Computed values

We ran a learned potential, quasi-harmonic to first order, at constant pressure, on a structure that the potential relaxed and DFT didn't on cubic Ga3GeMg3Ni8Ti in Pm-3m, cubic and found that its molar heat capacity C_p at 300 K using a machine-learning force field is 381 J/(mol K).

When Ti2V3C4 in C2/m is calculated with a learned potential, quasi-harmonic to first order, at constant pressure, without any electrons' part, on a structure that the potential relaxed and DFT didn't, the molar heat capacity C_p at 300 K using a machine-learning force field is 155.7 J/(mol K).

When orthorhombic MoPt3Si4 in Pnma, orthorhombic is calculated with a learned potential, quasi-harmonic to first order, at constant pressure, without any electrons' part, on a structure that the potential relaxed and DFT didn't, the molar heat capacity C_p at 300 K using a machine-learning force field is 178.4 J/(mol K).

We ran a learned potential, quasi-harmonic to first order, at constant pressure, without any electrons' part, on a structure that the potential relaxed and DFT didn't on cubic La4Mo6O19 in I23, cubic and found that its molar heat capacity C_p at 300 K using a machine-learning force field is 568 J/(mol K).

When cubic Cs2F6MnSr in Fm-3m, cubic is calculated with a learned potential, quasi-harmonic to first order, at constant pressure, on a structure that the potential relaxed and DFT didn't, the molar heat capacity C_p at 300 K using a machine-learning force field is 234 J/(mol K).

We ran a learned potential, quasi-harmonic to first order, at constant pressure, without any electrons' part, on a structure that the potential relaxed and DFT didn't on orthorhombic Ga3Rh4Tb2 in Cmce, orthorhombic and found that its molar heat capacity C_p at 300 K using a machine-learning force field is 218.7 J/(mol K).

We ran a learned potential, quasi-harmonic to first order, at constant pressure, without any electrons' part, on a structure that the potential relaxed and DFT didn't on hexagonal MoP2Tc in P-6m2, hexagonal and found that its molar heat capacity C_p at 300 K using a machine-learning force field is 85.2 J/(mol K).

When Sc9W11Ge4Si12 in Pm is calculated with a learned potential, quasi-harmonic to first order, at constant pressure, on a structure that the potential relaxed and DFT didn't, the molar heat capacity C_p at 300 K using a machine-learning force field is 799 J/(mol K).

When cubic Cs2F6KSc in Fm-3m, cubic is calculated with a learned potential, quasi-harmonic to first order, at constant pressure, on a structure that the potential relaxed and DFT didn't, the molar heat capacity C_p at 300 K using a machine-learning force field is 233 J/(mol K).

When AlAs (F-43m) is measured, the heat capacity is 45.8 J/(mol K) (zincblende, single crystal). When zinc-blende AlAs in F-43m is calculated with a learned potential, quasi-harmonic to first order, at constant pressure, without any electrons' part, on a structure that the potential relaxed and DFT didn't, the molar heat capacity C_p at 300 K using a machine-learning force field is 43.8 J/(mol K).

We ran a learned potential, quasi-harmonic to first order, at constant pressure, without any electrons' part, on a structure that the potential relaxed and DFT didn't on tetragonal Al2Ir3Ti in P4/mmm, tetragonal and found that its molar heat capacity C_p at 300 K using a machine-learning force field is 136.8 J/(mol K).

We ran a learned potential, quasi-harmonic to first order, at constant pressure, on a structure that the potential relaxed and DFT didn't on monoclinic Mn3Ni2O8 in C2/m, monoclinic and found that its molar heat capacity C_p at 300 K using a machine-learning force field is 234 J/(mol K).

When cubic Ni2O7Y2 in Fd-3m, cubic is calculated with a learned potential, quasi-harmonic to first order, at constant pressure, without any electrons' part, on a structure that the potential relaxed and DFT didn't, the molar heat capacity C_p at 300 K using a machine-learning force field is 204 J/(mol K).

We ran a learned potential, quasi-harmonic to first order, at constant pressure, on a structure that the potential relaxed and DFT didn't on cubic BiKNa2 in Fm-3m, cubic and found that its molar heat capacity C_p at 300 K using a machine-learning force field is 104.4 J/(mol K).

We ran a learned potential, quasi-harmonic to first order, at constant pressure, on a structure that the potential relaxed and DFT didn't on π-BO3Tb in C2/c, monoclinic and found that its molar heat capacity C_p at 300 K using a machine-learning force field is 79.5 J/(mol K).

We ran a learned potential, quasi-harmonic to first order, at constant pressure, without any electrons' part, on a structure that the potential relaxed and DFT didn't on MgTiO2 in P63/mmc and found that its molar heat capacity C_p at 300 K using a machine-learning force field is 73.2 J/(mol K).